Computed values

DD-RSH-CAM run on C₂H₁₀N₂O₆P₂Zn₂ [P2₁/c], O-site F, site 4e at 0.43 0.73 0.2 finished: (+/−) charge transition level above the VBM = 6.13 eV, (+/−) charge transition level below the CBM = 3.71 eV
HSE06 run on y-yttrium disilicate, O-site C, site 2e at 0.99 0.25 0.34 (remark: further charges may be stable) finished: (4+/2+) charge transition level above the VBM = 2.78 eV, (4+/2+) charge transition level below the CBM = 4.29 eV, (2+/0) charge transition level above the VBM = 2.96 eV, (2+/0) charge transition level below the CBM = 4.11 eV, (0/−) charge transition level above the VBM = 3.53 eV, (0/−) charge transition level below the CBM = 3.54 eV
r²SCAN with HSE06 band edges run on Li2Mg2(SO4)3 [Pbcn], interstitial H finished: (+/−) charge transition level above the VBM = 4.20 eV, (+/−) charge transition level below the CBM = 3.57 eV
HSE06 run on Zn8TeSe7 [F-43m], Te vacancy (remark: further charges may be stable) finished: (2+/0) charge transition level above the VBM = 1.13 eV, (2+/0) charge transition level below the CBM = 0.94 eV
r²SCAN+rVV10 with HSE06 band edges run on Rb₂Zn₂AsP [P6̄m2], Zn vacancy defect, site 1f at 2/3 1/3 0.5 (remark: further charges may be stable) finished: (−/2−) charge transition level above the VBM = 1.15 eV, (−/2−) charge transition level below the CBM = 0.03 eV
r²SCAN+rVV10 with HSE06 band edges run on Ag₂Ga₂Te₃Se [C2], Ga-site Mg finished: (0/−) charge transition level above the VBM = 0.03 eV, (0/−) charge transition level below the CBM = 1.23 eV
DD-RSH-CAM run on barium tetragermanate [P321], H in an interstitial position (remark: The perfect crystal gains by a distortion that a defect or a carrier set off in another calculation, so it is probably unstable at 0 K, and these numbers are for the undistorted form) finished: (+/−) charge transition level above the VBM = 5.92 eV, (+/−) charge transition level below the CBM = 1.59 eV
HSE06 run on C₁₈H₆F₆N₂O₄ [P2₁/c], F-site S, site 4e at 0.33 0.02 0.72 finished: (0/−) charge transition level above the VBM = 1.96 eV, (0/−) charge transition level below the CBM = 1.44 eV
DD-RSH-CAM run on wurtzite zinc sulfide, Zn-site Li (remark: further charges may be stable) finished: (+/−) charge transition level above the VBM = 0.47 eV, (+/−) charge transition level below the CBM = 3.68 eV
HSE06 run on monoclinic hafnium oxide, complex formed by Hf-site Ca and Cu in an interstitial position finished: (−/3−) charge transition level above the VBM = 5.18 eV, (−/3−) charge transition level below the CBM = 0.50 eV
HSE06 run on Sr₂Al₂O₅ [Ima2], O-site Cl, site 8c at 0.14 0.05 0.49 finished: (+/0) charge transition level above the VBM = 4.08 eV, (+/0) charge transition level below the CBM = 0.49 eV, (0/−) charge transition level above the VBM = 4.13 eV, (0/−) charge transition level below the CBM = 0.44 eV
HSE06 run on LiAlGe [F-43m], Ge on Al's site finished: (+/0) charge transition level above the VBM = 0.40 eV, (+/0) charge transition level below the CBM = 0.01 eV
HSE06 run on hexagonal-diamond germanium, substitutional Ga dopant finished: (0/−) charge transition level above the VBM = 0.02 eV, (0/−) charge transition level below the CBM = 0.37 eV; vs measured: Ge (Fd-3m): defect level above the valence band = 11 meV (for Ga, acceptor, approximate), defect level above the valence band = 0.011 eV (for Ga, shallow acceptor)
HSE06 run on 2H-tungsten diselenide, complex formed by Se-site Cl and H in an interstitial position finished: (2+/+) charge transition level above the VBM = 0.56 eV, (2+/+) charge transition level below the CBM = 0.89 eV, (+/0) charge transition level above the VBM = 0.57 eV, (+/0) charge transition level below the CBM = 0.87 eV, (0/−) charge transition level above the VBM = 1.31 eV, (0/−) charge transition level below the CBM = 0.13 eV
DD-RSH-CAM run on GaPoBr [P2₁/c], H in an interstitial position finished: (+/−) charge transition level above the VBM = 1.46 eV, (+/−) charge transition level below the CBM = 1.18 eV
r²SCAN with HSE06 band edges run on SrSi₇P₁₀ [P1], P-site O, site 1a at 0.55 0.16 0.91 finished: (+/0) charge transition level above the VBM = 1.34 eV, (+/0) charge transition level below the CBM = 0.02 eV